BS2F3 (C2/c) | r2SCAN+rVV10 | boron 2p occupation number per atom 0.8 | B 2p-band center vs. VBM (occupied states) -8.42 eV | sulfur 3p occupation number per atom 3.8 | S 3p-band center vs. VBM (occupied states) -3.39 eV | fluorine 2p occupation number per atom 5.5 | F 2p-band center vs. VBM (occupied states) -7.00 eV
SrSnO<sub>2</sub> (Pmmn) | r2SCAN+rVV10 | tin 5s occupation number per atom 1.5 | Sn 5s-band center vs. VBM (occupied states) -4.37 eV | tin 5p occupation number per atom 1.4 | Sn 5p-band center vs. VBM (occupied states) -2.09 eV | oxygen 2p occupation number per atom 5.1 | O 2p-band center vs. VBM (occupied states) -1.72 eV
SrMgZrPt<sub>2</sub> (I-4m2) | DFT (r2SCAN) | zirconium 4d occupation number per atom 3.2 | occupied Zr 4d band centre relative to E<sub>F</sub> -2.64 eV | platinum 5d occupation number per atom 9.2 | occupied Pt 5d band centre relative to E<sub>F</sub> -3.75 eV
C6H6O2S (P21/c) | r2SCAN+rVV10 | carbon 2p occupation number per atom 2.5 | C 2p-band center vs. VBM (occupied states) -5.49 eV | hydrogen 1s occupation number per atom 0.6 | H 1s-band center vs. VBM (occupied states) -5.94 eV | oxygen 2p occupation number per atom 4.0 | O 2p-band center vs. VBM (occupied states) -5.64 eV